Calculated properties

compound  symmetry  theory  result
Te$_4$Sb$_3$AsI$_4$  #8  PET-MAD-S 1.6+D3(BJ) (machine-learned potential)  unit cell volume 864.6 Å³; number of formula units Z 2; volume per atom 36.03 Å³
Mg$_3$SbN  #194  r2SCAN  unit-cell volume 341.2 Å³; number of formula units Z 4
Ho$_4$Ni$_{10}$Al$_{21}$ intermetallic  #12  r2SCAN  unit cell volume 1054 Å³; number of atoms in the cell 70
BaCuTiS3  Cmcm  r2SCAN  volume of the conventional unit cell 492.5 Å³; number of formula units Z 4
ScNb2Si2  P4/mbm  HSE12s  cell volume V (Z = 2) 162.4 Å³
M'-yttrium orthotantalate  #13  r2SCAN  conventional cell volume (Z = 2) 147.5 Å³
strontium zinc oxide SrZn$_2$O$_3$  #19  r2SCAN  cell volume V (24 atoms) 367.7 Å³
indium tin telluride In$_2$SnTe  #51  r2SCAN  volume of the conventional unit cell (Z = 2) 295.7 Å³
SrBi$_3$ intermetallic  #221  r2SCAN  unit cell volume 129.0 Å³; number of formula units Z 1
Zn$_2$GeSiN$_4$  #31  r2SCAN  unit cell volume (16 atoms) 172.2 Å³
InSbTe$_3$  #62  rVV10  volume of the unit cell (Z = 4) 723.7 Å³; volume per atom 36.19 Å³
zirconium titanium nitride ZrTi$_5$N$_6$  #12  PBE  cell volume V (Z = 2) 242.3 Å³
BiSbTe$_3$  #8  PBE+D3(BJ)  unit cell volume 977.3 Å³; number of atoms in the cell 30
RuCuAl$_2$ intermetallic  #123  PET-OMAD-S (machine-learned potential)  cell volume V (Z = 1) 51.95 Å³
scandium indium sulfide Sc$_3$InS$_6$  #146  WC  cell volume (hexagonal axes) 627.5 Å³; number of atoms in the cell 30
strontium tin niobium oxide Sr$_7$SnNb$_{16}$O$_{32}$  #8  r2SCANh  unit cell volume (112 atoms) 1491 Å³
hexagonal diamond Si  P63/mmc  HSE06  conventional cell volume (4 atoms) 80.44 Å³
TiTaGe2  P4mm  PBE  cell volume V (4 atoms) 67.09 Å³
211 MAX phase vanadium aluminium carbide  -  MACE-MPA-0 (machine-learned potential)  volume of the unit cell 96.57 Å³; number of formula units Z 2; volume per atom 12.07 Å³
SrZn2As2  P-3m1  PBEsol  conventional cell volume 109.4 Å³; number of formula units Z 1
LaAgZn2Al  Imm2  MACE-MPA-0 (machine-learned potential)  conventional cell volume 210.6 Å³; number of atoms in the cell 10; volume per atom 21.06 Å³
rhombohedral PbZrO3  R3m  PBE  unit cell volume (hexagonal axes, Z = 3) 225.9 Å³
WPt2Ni  P4/mmm  PBEsol  conventional cell volume 56.13 Å³; number of atoms in the cell 4; volume per atom 14.03 Å³
GePS  Pnna  r2SCAN  volume of the unit cell 567.6 Å³; number of atoms in the cell 24; volume per atom 23.65 Å³